First-principles data

trigonal ZrP₂O₆F₂ (P3̄m1, No. 164) by r2SCAN+rVV10 (remark: without LO-TO splitting) -> highest zone-center phonon 1154 cm-1
monoclinic ordered Ag₂Te₀.₅Se₂.₅ (Pm, No. 6) by r2SCAN+rVV10 -> volume 23.1 Å³/atom
cubic ScTiFeCo (F4̄3m, No. 216) by r²SCAN -> permittivity at 633 nm (ε1) 7.2, permittivity at 633 nm (ε2) 22
tetragonal gadolinium sulfofluoride (GdSF) (P4/nmm, No. 129), 300 K by r²SCAN -> median free path (heat carriers) 23 nm, median speed (heat carriers) 2.6 km/s, median lifetime (heat carriers) 8.1 ps
SrH4P2O6 (P-1), holes by HSE06 with spin–orbit coupling (remark: The holes are so heavy that they may hop rather than move in bands, which the calculation assumes) -> Seebeck coefficient at 600 K (doping 1e+18 per cm³) 825 μV/K, Seebeck coefficient at 600 K (doping 1e+19 per cm³) 627 μV/K, Seebeck coefficient at 600 K (doping 1e+20 per cm³) 428 μV/K, Seebeck coefficient at 600 K (doping 1e+21 per cm³) 230 μV/K
tetragonal Ba₂NbO₄ (I4/mmm, No. 139) by r²SCAN -> density 6.36 g/cm³, energy above competing phases 5 meV/atom, cohesive energy 6.13 eV/atom, states at Fermi level 0.27 per eV per atom
tetragonal AgCd₂InS₄ (I4̄2m, No. 121) by PET-MAD-S 1.6 (machine-learned potential) -> bulk modulus 57 GPa
rhombohedral Ca₂LaNi₈Pt (R3̄m, No. 166) by r²SCAN -> states at Fermi level with spin-orbit coupling 0.62 per eV per atom, cohesive energy with spin-orbit coupling 4.46 eV/atom